Simulation summary

orthorhombic SnZrSe$_4$ (space group Cmmm, orthorhombic) was studied in PET-OMat-S (machine-learned potential), where its unit-cell volume equals 333.6 Å³ and its number of formula units Z equals 2.
rhombohedral CoCdO$_2$ (space group R-3m, rhombohedral) was studied in r2SCAN meta-GGA, where its conventional cell volume (hexagonal axes, 12 atoms) equals 134.9 Å³.
Li2SrSe2 (space group P-3m1) was studied in DFT (PBEsol), where its conventional cell volume equals 112.5 Å³ and its number of atoms in the cell equals 5.
Within r2SCAN meta-GGA, orthorhombic Ga$_3$Mg$_5$La (space group Cmcm, orthorhombic) is found to have a volume of the conventional unit cell (36 atoms) of 812.9 Å³.